DFT results

Ga₂Zn₄Ag₃ [#156]; DFT (r2SCAN); formation energy: 0.0 eV atom⁻¹
Np₃FrO₉ [#2]; r²SCAN+U; formation energy: -2.9 eV atom⁻¹
Au₃PdLa₂As₄ [#115]; DFT (r2SCAN); formation energy: -0.7 eV atom⁻¹
cubic PbCsCl₃ [#221]; vdW-DF-cx; formation energy: -1.7 eV atom⁻¹
InNi₄Nb [#63]; DFT (r2SCAN); formation energy: -0.2 eV atom⁻¹
BaSnN2 [R-3m]; DFT (r2SCAN); formation energy: -0.2 eV atom⁻¹
Mo₂ZrTi₂ [#166]; MS0 (remark: doubtful: it includes the strain energy of another functional's geometry); formation energy: -0.1 eV atom⁻¹
AlZn₃Ba₃ [#12]; DFT (r2SCAN); formation energy: -0.2 eV atom⁻¹